monoclinic Sr4RhPt in #15 by r2SCAN meta-GGA → ρλ product along the least favorable axis 59.7 ×10⁻¹⁶ Ω m²
tetragonal Sr2MgPd3As4 in #115 by r2SCAN meta-GGA → ρλ product along the least favorable axis 59.1 ×10⁻¹⁶ Ω m²
Ca4PdSn in C2/c by r2SCAN meta-GGA → ρλ product along the least favorable axis 50.2 ×10⁻¹⁶ Ω m², transport spin polarisation 22 %
Sr2RhTiO6 in C2/m by r2SCAN meta-GGA → ρλ product along the least favorable axis 29.4 ×10⁻¹⁶ Ω m², transport spin polarisation -100 %
Ti2CTe in P63/mmc by r2SCAN meta-GGA → ρλ product along the least favorable axis 26.1 ×10⁻¹⁶ Ω m²
hexagonal Nd2Ni12As7 in #174 by r2SCAN meta-GGA → ρλ product along the least favorable axis 54.1 ×10⁻¹⁶ Ω m²
tetragonal MoCrNi14 in #123 by r2SCAN meta-GGA → ρλ product along the least favorable axis 18.2 ×10⁻¹⁶ Ω m², transport spin polarisation 1 %
Ba7Au2N2 in C2/m by r2SCAN meta-GGA → ρλ product along the least favorable axis 75.6 ×10⁻¹⁶ Ω m², transport spin polarisation 21 %
orthorhombic SrCaAu3 in #63 by r2SCAN meta-GGA → ρλ product along the least favorable axis 25.7 ×10⁻¹⁶ Ω m²
orthorhombic HfRhAu2 in #59 by r2SCAN meta-GGA → ρλ product along the least favorable axis 21.3 ×10⁻¹⁶ Ω m²
orthorhombic Y4ZnSn3 in #25 by r2SCAN meta-GGA → ρλ product along the least favorable axis 57.9 ×10⁻¹⁶ Ω m², transport spin polarisation 15 %
La4YSb5 in I4/m by r2SCAN+rVV10 → ρλ product along the least favorable axis 167 ×10⁻¹⁶ Ω m²
orthorhombic Ca3Ag4In4 in #71 by r2SCAN meta-GGA → ρλ product along the least favorable axis 22.2 ×10⁻¹⁶ Ω m²
orthorhombic La3SnN2 in #59 by r2SCAN+rVV10 → ρλ product along the least favorable axis 91.9 ×10⁻¹⁶ Ω m²
orthorhombic Mn5Pd4Pt in #47 by r2SCAN meta-GGA → ρλ product along the least favorable axis 52.6 ×10⁻¹⁶ Ω m²
NbAu4Zn in P4/mmm by r2SCAN meta-GGA → ρλ product along the least favorable axis 14.9 ×10⁻¹⁶ Ω m²
tetragonal Ti4Rh3Zn in #123 by r2SCAN meta-GGA → ρλ product along the least favorable axis 16.5 ×10⁻¹⁶ Ω m²
AgAl7 in P-1 by r2SCAN meta-GGA → ρλ product along the least favorable axis 7.95 ×10⁻¹⁶ Ω m²
monoclinic LaCoIr in #12 by r2SCAN meta-GGA → ρλ product along the least favorable axis 35.7 ×10⁻¹⁶ Ω m²
orthorhombic Ba2NiPdIn4 in #38 by r2SCAN meta-GGA → ρλ product along the least favorable axis 23.8 ×10⁻¹⁶ Ω m²
orthorhombic CaAuGa in #44 by r2SCAN meta-GGA → ρλ product along the least favorable axis 39.4 ×10⁻¹⁶ Ω m²
orthorhombic LaMgZn5 in #62 by r2SCAN meta-GGA → ρλ product along the least favorable axis 27.3 ×10⁻¹⁶ Ω m²
orthorhombic Nb12Pt3In in #47 by r2SCAN meta-GGA → ρλ product along the least favorable axis 21.1 ×10⁻¹⁶ Ω m²
PuPt2In7 in I4/mmm by r2SCAN meta-GGA → ρλ product along the least favorable axis 29.1 ×10⁻¹⁶ Ω m²